SrIr2 (P63/mmc)
functional: r2SCAN meta-GGA
conventional cell volume: 227.4 Å³
number of formula units Z: 4

L12 YPd$_3$
functional: DFT (PBEsol)
conventional cell volume: 66.76 Å³
number of atoms in the cell: 4

Au3 Co1 (Pm-3m, #221)
functional: EAM (force field)
remark: not the ground state
conventional cell volume (Z = 1): 61.98 Å³

Al2 C1 Hf6 N1 (C2/m, #12)
functional: DFT (PBEsol)
conventional cell volume: 333.1 Å³
number of atoms in the cell: 20
volume per atom: 16.66 Å³

Ca1 Ga3 Li1 Ru1 (R3m, #160)
functional: r²SCAN+SOC
conventional cell volume (hexagonal axes, 18 atoms): 315.3 Å³
volume per atom: 17.52 Å³

Al1 B2 Ru2 (Cmmm, #65)
functional: DFT (PBE)
conventional cell volume (Z = 2): 106.8 Å³
volume per atom: 10.68 Å³

Ca1 O2 S1 Sn1 (P4/mmm, #123)
functional: DFT (PBE)
conventional cell volume (5 atoms): 85.27 Å³

Ir2 Mg1 O6 (Cmmm, #65)
functional: N12
conventional cell volume: 378.2 Å³
number of formula units Z: 4
volume per atom: 10.50 Å³

Ba1 Cu1 F1 Se1 (P4/nmm, #129)
functional: LAK
conventional cell volume (Z = 2): 170.5 Å³

LaGa3Te4 (I422)
functional: PET-OMat-S (machine-learned potential)
conventional cell volume: 452.8 Å³
number of formula units Z: 2
volume per atom: 28.30 Å³

Cd4 Hg1 Te6 Zn1 (P3m1, #156)
functional: Stillinger-Weber (force field)
conventional cell volume (12 atoms): 394.7 Å³

B4 Co5 Sc2 (Pbam, #55)
functional: r2SCAN meta-GGA
conventional cell volume: 218.7 Å³
number of atoms in the cell: 22

Br4 Se9 V4 (P4/nmm, #129)
functional: r²SCAN+rVV10
conventional cell volume (34 atoms): 916.6 Å³
volume per atom: 26.96 Å³

Pd8 Se1 Te1 (C2, #5)
functional: PET-OMAD-S (machine-learned potential)
conventional cell volume: 312.9 Å³
number of formula units Z: 2
volume per atom: 15.65 Å³

As2 Pd5 Sn1 (Immm, #71)
functional: r2SCAN meta-GGA
conventional cell volume: 272.1 Å³
number of atoms in the cell: 16

Mo1 Sb2 Se1 (P2$_1$/c, #14)
functional: r2SCAN meta-GGA
conventional cell volume: 812.5 Å³
number of atoms in the cell: 32
volume per atom: 25.39 Å³

Ni1 Ru2 Si6 (Immm, #71)
functional: DFT (PBE)
conventional cell volume (Z = 2): 258.8 Å³

Cl1 F4 K1 (I4/mcm, #140)
functional: r2SCAN meta-GGA
conventional cell volume: 399.6 Å³
number of atoms in the cell: 24

F12 Ga1 Rb4 Ta1 (P-3m1, #164)
functional: PET-MAD-S 1.6 (machine-learned potential)
conventional cell volume: 305.4 Å³
number of formula units Z: 1

Al3 Cd1 Ga1 O8 Zn1 (P-1, #2)
functional: MACE-MPA-0 (machine-learned potential)
conventional cell volume: 148.5 Å³
number of formula units Z: 1

Bi1 Na2 Sn5 (I4/mmm, #139)
functional: r2SCAN meta-GGA
conventional cell volume (Z = 2): 428.3 Å³
volume per atom: 26.77 Å³

O4 Ru1 W1 (Cmmm, #65)
functional: r2SCAN meta-GGA
conventional cell volume (Z = 2): 131.0 Å³

alpha-NiS (P6$_3$/mmc, #194)
functional: DFT (PBEsol)
conventional cell volume (Z = 2): 51.00 Å³

Ga2 Nd1 Ni3 (P-62m, #189)
functional: r2SCAN meta-GGA
conventional cell volume (Z = 3): 276.5 Å³

B2 TiRu (Pm-3m, #221)
functional: DFT (PBEsol)
conventional cell volume (Z = 1): 28.31 Å³
volume per atom: 14.15 Å³

ScZrBe4 (F-43m)
functional: r2SCAN meta-GGA
conventional cell volume: 311.3 Å³
number of atoms in the cell: 24
volume per atom: 12.97 Å³

Al1 Co1 Na2 O4 (C2/m, #12)
functional: PET-MAD-S 1.6 (machine-learned potential)
conventional cell volume (16 atoms): 148.9 Å³
volume per atom: 9.303 Å³

Hg2 Sn1 Te4 Tl2 (C2/m, #12)
functional: DFT (PBEsol)
conventional cell volume: 566.9 Å³
number of formula units Z: 2

Mo1 Si4 Ti1 (F222, #22)
functional: PET-OMAD-S (machine-learned potential)
conventional cell volume (Z = 4): 323.8 Å³
volume per atom: 13.49 Å³

Sr(OH)2 (Pnma)
functional: vdW-DF-cx
conventional cell volume: 228.6 Å³
number of formula units Z: 4

YPd2In3 (P6/mmm)
functional: HSE06 hybrid DFT
conventional cell volume (Z = 1): 127.4 Å³

CdZn5Te6 (P-4m2)
functional: DFT (PBEsol)
conventional cell volume: 346.6 Å³
number of atoms in the cell: 12
volume per atom: 28.88 Å³